tetragonal ordered Ba0.5Sr0.5AgSeF [P4mm] (300 K) was studied in r2SCAN, where its median velocity of phonons carrying heat along the worst-conducting direction equals 1.7 km s⁻¹ and its median relaxation time of heat-carrying phonons along the lowest-κ direction equals 9.5 ps.
monoclinic CaV2O6 [C2/m] (300 K) was studied in r2SCAN, where its κ-weighted median phonon group velocity for transport along the most conductive direction equals 3.2 km s⁻¹ and its median τ of heat-carrying phonons along the κ_max direction equals 1.2 ps.
Within r²SCAN+rVV10, hexagonal Nb3Te4 [P63/m] (300 K) is found to have a κ-weighted median phonon group velocity for transport along the most conductive direction of 1.7 km s⁻¹ and a median τ of heat-carrying phonons along the κ_max direction of 13 ps.
CrTeSe4 [C2/m] (at 600 K) was studied in r²SCAN+rVV10, where its median velocity of phonons carrying heat along the worst-conducting direction equals 0.86 km s⁻¹ and its median relaxation time of heat-carrying phonons along the lowest-κ direction equals 20 ps.
Within r2SCAN, alpha-CdSO4 (300 K) is found to have a median velocity of the phonons responsible for heat conduction of 2.2 km s⁻¹.
Within r²SCAN+rVV10, orthorhombic GaRhSe3 [Pnma] (300 K) is found to have a κ-weighted median phonon group velocity for transport along the most conductive direction of 1.8 km s⁻¹ and a median τ of heat-carrying phonons along the κ_max direction of 27 ps.
monoclinic LaP5 [P21/m] (300 K) was studied in r2SCAN, where its κ-weighted median phonon group velocity for transport along the most conductive direction equals 1.9 km s⁻¹ and its median τ of heat-carrying phonons along the κ_max direction equals 6.8 ps.
rhombohedral BaPtF [R-3m] (300 K) was studied in r2SCAN, where its median velocity of phonons carrying heat along the worst-conducting direction equals 1.4 km s⁻¹ and its median relaxation time of heat-carrying phonons along the lowest-κ direction equals 39 ps.